First-principles data

H6Li4Os in R-3c, neutral osmium-on-lithium antisite defect (Os(Li)) (6-fold site), 44-atom cell by MGGAC => total magnetization of the cell 0.999 μB, largest on-site spin moment 0.595 μB
Cl2F4MoRb2 in C2/m by r2SCAN+U => n(F 2p) per atom summed over filled states 5.6, F 2p-band center vs. VBM (occupied states) -3.93 eV
Mg4NiO5 in C2/m, (100) surface, 8.6 Å film by r2SCAN => magnetization M 0.2 μB per atom
Hf3Ni3PdAs4 in Pm by r2SCAN => E_f -0.8 eV/atom